Q: What does r2SCAN meta-GGA give for Sc2MnSi2 [C2/m]?
A: The ΘCW is -73 K, the spin-wave bandwidth is 288 meV and the highest magnon speed is 77 km s⁻¹.

Task: estimate the r2SCAN meta-GGA result for K2PuF6 [Immm].
Answer: local magnetic moment on Pu 3.54 Bohr magnetons

Q: What does PBEsol+SOC give for GeSSe [No. 11]?
A: The density of states within about 0.2 eV of the Fermi energy is 0.112 states/eV per atom.

Q: What does r2SCAN meta-GGA give for Fr₂MgH₄ [No. 139]?
A: The effective mass of electrons is 0.42 m_0.

Task: estimate the r2SCAN meta-GGA result for Y(SeO₃)₂ [No. 14].
Answer: avg. Bader charge (Y) 2.35 e, avg. Bader charge (Se) 2.24 e and avg. Bader charge (O) -1.14 e

Q: What does PET-OMat-S (machine-learned potential) give for Ta3Co4Ge4 [Immm] (remark: without LO-TO splitting)?
A: The ω_max(Γ) is 324 cm⁻¹.

Q: What does DFT (PBEsol) give for HfRhPtIn [I-4m2]?
A: The bulk resistivity × MFP, c direction is 33.50 10⁻¹⁶ Ω m², the isotropic Poisson ratio (VRH) is 0.345, the isotropic aggregate VP is 4.383 km s⁻¹, the speed of sound (shear waves, polycrystal) is 2.131 km s⁻¹ and the elastic Debye temperature θD is 278.7 K.

Task: estimate the r2SCAN meta-GGA result for MgGe₂O₅ (110) [No. 2] (O termination above O, O and O).
Answer: computed E_gap at the surface 2.79 eV

Q: What does r2SCAN meta-GGA give for MgTaCo₂ [No. 123]?
A: The largest sphere-integrated spin magnetic moment is 1.26 Bohr magnetons.

Task: estimate the r2SCAN meta-GGA result for SrAuGe₃ [No. 107].
Answer: ρ 7.698 g/cm3, mean nearest-neighbor separation 2.742 Å, a 4.598 Å, unit cell dimension c 10.26 Å and average Ge-site bond length (first coordination sphere) 2.639 Å

Q: What does PET-OMAD-S (machine-learned potential) give for AuZn [No. 187] (at the lattice parameters of AuAl) (remark: without LO-TO splitting)?
A: The ω_max(Γ) is 158 cm⁻¹.

Task: estimate the r2SCAN meta-GGA result for Mg8IrAu2 [C2/m].
Answer: density of states at the Fermi energy 0.35 per eV per atom